## Zr4SiB2N2 (P-6m2)
r2SCAN results
magnetic moment: 0.00 μB/formula unit

## CaSb2O6 (P42/mnm)
r²SCAN+rVV10 results
total magnetic moment per formula unit: 0.00 μB

## Hf2N (I41/amd)
r2SCAN results
magnetic moment: 0.00 μB per formula unit

## BiRbF6 (R-3)
r²SCAN+rVV10 results
magnetic moment: 0.00 μB/formula unit

## Pb2PtO6 (Pnnm)
r2SCAN results
total spin moment: 0.00 μB per formula unit

## Cu4BiO4 (P1)
r²SCAN+rVV10 results
magnetic moment per formula unit: 0.00 μB

## SnCu2S2 (P-3m1)
r2SCAN results
net magnetic moment: 0.00 μB/formula unit

## MnRu2Sr6O12 (C2/m)
PBE+U results
remark: another spin order may be lower
total spin moment: 9.01 μB/formula unit

## OsCrPb2O6 (Fm-3m)
r2SCAN results
total magnetic moment: 0.00 μB per formula unit

## Ni6Ca2P5 (Pmmn)
r2SCAN results
magnetic moment per formula unit: 0.00 μB

## TlInO4H2 (Pm)
r²SCAN+rVV10 results
net magnetic moment: 0.00 μB/formula unit

## Sn3Ni4Zr3 (P3m1)
r2SCAN results
total magnetic moment: 0.00 μB/formula unit